{"formula": "Pt2Si (101) on top of BaF2 (110), lattice match 2", "xc": "r²SCAN+rVV10", "closest atomic contact across the interface [Å]": 2.31, "interface dipole [eV]": 1.51}
{"formula": "AuSn (10-10) on top of BaZnO2 (10-10)", "xc": "r²SCAN+rVV10", "closest atomic contact across the interface [Å]": 2.02, "interface dipole [eV]": 1.60}
{"formula": "P-3m1 Ag2F(01-11) on I41/amd Mo2N(101)", "xc": "r²SCAN+rVV10", "closest atomic contact across the interface [Å]": 1.98, "ΔΦ (film relative to the substrate) [eV]": 1.09}
{"formula": "As (0001) on top of AlGaAs2 (100) [zincblende (110)]", "xc": "r²SCAN+rVV10", "closest atomic contact across the interface [Å]": 2.52, "interface dipole [eV]": 0.03}
{"formula": "BeSe (110) on top of Bi2SiO5 (100)", "xc": "r²SCAN+rVV10", "closest atomic contact across the interface [Å]": 1.53}
{"formula": "Pt2Si (101) on top of cubic ZnS (110)", "xc": "r²SCAN+rVV10", "closest atomic contact across the interface [Å]": 2.39, "interface dipole [eV]": -0.251}
{"formula": "trigonal SiO2 (01-11) on top of rhombohedral GeTe (11-20)", "xc": "r²SCAN+rVV10", "closest atomic contact across the interface [Å]": 1.84}
{"formula": "cubic C (110) on top of CrSi2 (10-10)", "xc": "r²SCAN+rVV10", "closest atomic contact across the interface [Å]": 1.97}
{"formula": "W5Si3 (100) on top of ScTaO4 (010)", "xc": "r²SCAN+rVV10", "closest atomic contact across the interface [Å]": 1.99, "interface dipole [eV]": 0.191}
{"formula": "NiSb2 (110) on top of Si3Ge (112) [diamond structure (110)]", "xc": "r²SCAN+rVV10", "closest atomic contact across the interface [Å]": 2.31, "interface dipole [eV]": -0.24}
{"formula": "Hf2Te (001) on top of AuI (001)", "xc": "r²SCAN+rVV10", "closest atomic contact across the interface [Å]": 2.80, "interface dipole [eV]": -1.00}
{"formula": "ScB12 (110) on top of SiC (110) [F-43m]", "xc": "r²SCAN+rVV10", "closest atomic contact across the interface [Å]": 1.61, "interface dipole [eV]": 0.429}
{"formula": "VP (10-10) on top of Li3Sb (110)", "xc": "r²SCAN+rVV10", "closest atomic contact across the interface [Å]": 2.39, "interface dipole [eV]": 1.35}
{"formula": "HfMo2 (100) on top of Gd2Ti2O7 (100)", "xc": "r²SCAN+rVV10", "closest atomic contact across the interface [Å]": 2.03, "interface dipole [eV]": 1.00}
{"formula": "TaNi2 (001) on top of AlF3 (01-12)", "xc": "r²SCAN+rVV10", "closest atomic contact across the interface [Å]": 1.92, "interface dipole [eV]": -1.02}
{"formula": "R-3m MoB2(01-12) on I41/amd LuVO4(100)", "xc": "r²SCAN+rVV10", "closest atomic contact across the interface [Å]": 1.44, "interface dipole [eV]": -0.59}